Simulation summary

Tl3PtI [Pm-3m, #221] was studied in r2SCAN+rVV10, where its total magnetic moment per formula unit equals 0.00 μB.

CuY3SiSe7 [P63, #173] was studied in DFT (r2SCAN), where its total magnetic moment per formula unit equals 0.00 μB.